Simulation summary

half-Heusler AuSnY (F4̄3m, cubic) was studied in r²SCAN, where its bulk modulus B equals 89 GPa.
GeLi₃Pd₄ (I4/mmm, tetragonal) was studied in r²SCAN, where its L* equals 82, its a* equals -1, its b* value equals 4 and its colour coordinate C* (CIELAB) equals 4.
Mn3Ru3ZnP4 (P-6m2) was studied in r²SCAN, where its atomic volume equals 13 Å3/atom.
Within r2SCAN+U, F₆InMoSr (P3̄1c, trigonal) is found to have a saturation magnetization of 0.21 T.
AlLaMgZn (F4̄3m, cubic) was studied in r²SCAN, where its reflectivity at 450 nm equals 65 %, its reflectivity at 550 nm equals 61 %, its reflectivity at 633 nm equals 58 % and its reflectivity at 650 nm equals 59 %.
Within r²SCAN, a crystalline Al/amorphous HfO₂ stack, with 2 interfacial O atoms per nm² (remark: a learned potential made the glass) is found to have a work function of the metal surface exposed by separating the interface of 4.395 eV and a work of separation W_sep without relaxation of 2.860 J m-2.
Within HSE06, Ag₂Te₃Zr (C2/m, monoclinic) is found to have a κL along the highest-κL direction (BTE, HSE06, 300 K) of 1.14 W/(m K).
Within r2SCAN+rVV10 with HSE06 band edges, a vacant Te site in Cd₃S₂Te (Fdd2, orthorhombic) (remark: further charges may be stable) is found to have a transition level ε(0/2+) measured from the VBM of 0.86 eV and a transition level ε(0/2+) measured down from the CBM of 0.81 eV.
SnSO4 (Pnma) was studied in HSE06, where its calculated electronic band gap of a single layer equals 5.60 eV.
Within TM, P substituting for Se (next to 3 Zr) in PtSe₂Te₂Zr (P3m1, trigonal) (1 in 8) (remark: doubtful: it includes the strain energy of another functional's geometry) is found to have an energy of substitution of 1.2 eV.
Within r2SCAN+rVV10, O₁₂Tl₆W (R3̄, rhombohedral) is found to have a calculated direct band gap of 0.56 eV.
the GaAs–Hg₀.₁₈₇₅Zn₀.₈₁₂₅S₀.₅Se₀.₅ heterointerface, strained to GaAs (110) was studied in HSE06+SOC, where its band offset VBM(first layer) − VBM(second layer) equals 0.985 eV, its calculated band gap of the first layer equals 1.304 eV and its calculated band gap of the second layer equals 1.989 eV.